DFT results

Formula & Symmetry & Theory & Result \\
\hline
BaSrCu2S2F2 & P4mm & r2SCAN+SOC & spin splitting of the valence band 0.00 meV; spin splitting of the conduction band 0.00 meV \\
TlBiCdCl6 & P-31c & r2SCAN+SOC & spin splitting of the valence band 0.00 meV; k-linear spin-splitting coefficient of the valence band 0.00 eV Å; spin splitting of the conduction band 0.00 meV; spin-splitting strength α in the conduction band 0.00 eV Å \\